{"formula": "CuZn2GaS4", "sg": "P-42m", "case": "temperature: 300", "xc": "DFT (r2SCAN)", "r2SCAN Boltzmann-transport lattice thermal conductivity κl along the best-conducting direction at 300 K [W m⁻¹ K⁻¹]": 16.38, "mean κ_lat at 300 K with no phonon–isotope scattering (r2SCAN phonon BTE) [W m⁻¹ K⁻¹]": 16.31, "fractional four-phonon contribution to the inverse lifetime of heat-carrying phonons at 300 K from Boltzmann transport theory at the r2SCAN level [%]": 14, "MFP below which phonons contribute 50% of κ_lat at 300 K (r²SCAN, BTE) [nm]": 239.8}
{"formula": "FrUTaO₆", "sg": "Pnma", "case": "temperature: 300", "xc": "DFT (r2SCAN)", "r2SCAN Boltzmann-transport lattice thermal conductivity κl along the best-conducting direction at 300 K [W m⁻¹ K⁻¹]": 1.66, "mean κ_lat at 300 K with no phonon–isotope scattering (r2SCAN phonon BTE) [W m⁻¹ K⁻¹]": 1.62, "fractional four-phonon contribution to the inverse lifetime of heat-carrying phonons at 300 K from Boltzmann transport theory at the r2SCAN level [%]": 11, "MFP below which phonons contribute 50% of κ_lat at 300 K (r²SCAN, BTE) [nm]": 5.1}